According to r2SCAN+rVV10, CdZnSiTe4 [I-4, #82] has a unit cell volume of 445.8 Å³, a number of formula units Z of 2 and a volume per atom of 31.84 Å³.
According to r²SCAN, TiTa2O6 [P-1, #2] has a cell volume V (Z = 4) of 409.3 Å³.
At the PET-MAD-S 1.6 (machine-learned potential) level, Zr3Au2 [I4/mmm] shows a volume of the unit cell of 206.5 Å³ and a number of formula units Z of 2.
According to PET-OMat-S (machine-learned potential), AuAg3 [R-3m, #166] has a unit-cell volume (hexagonal axes) of 214.1 Å³, a number of atoms in the cell of 12 and a volume per atom of 17.84 Å³.